[r2SCAN] La2SiO2N2 in Pnma: unit cell volume (Z = 4) = 400.1 Å³, volume per atom = 14.29 Å³